Computed values

1. Ti15TaO32 [P-4m2]: r2SCAN+U conventional cell volume (Z = 1) 555.4 Å³
2. Ca3CdCr8O16 [Pmm2]: r2SCAN+U unit-cell volume 326.5 Å³, number of atoms in the cell 28